DFT results

tetragonal Bi2PrO4Cl (P4/mmm), holes
functional: r2SCAN + SOC
thermoelectric power (TEP) at 600 K with doping of 1e+18 per cubic centimetre: 715 μV K⁻¹
thermoelectric power (TEP) at 600 K with doping of 1e+19 per cubic centimetre: 517 μV K⁻¹
thermoelectric power (TEP) at 600 K with doping of 1e+20 per cubic centimetre: 322 μV K⁻¹
thermoelectric power (TEP) at 600 K with doping of 1e+21 per cubic centimetre: 155 μV K⁻¹

tetragonal Ga3Pd4Ba2Ge (P-4m2)
functional: r2SCAN
Ba 5p PDOS per atom integrated over occupied states: 5.9
barycentre of the filled part of the Ba 5p band referenced to the Fermi energy: -13.32 eV
Pd 4d PDOS per atom integrated over occupied states: 9.3
barycentre of the filled part of the Pd 4d band referenced to the Fermi energy: -3.20 eV
Ga 4s PDOS per atom integrated over occupied states: 1.4
barycentre of the filled part of the Ga 4s band referenced to the Fermi energy: -6.19 eV